First-principles data

ZnCdF$_4$ in Cmmm, #65 | GGA-PBEsol | cell volume V 160.1 Å³ | number of formula units Z 2 | volume per atom 13.34 Å³